Simulation summary

Crystal	Space group	Theory	Average volume per atom [A^3/atom]
orthorhombic BaSrMn₂O₅	Pbam	r2SCAN+U	13.4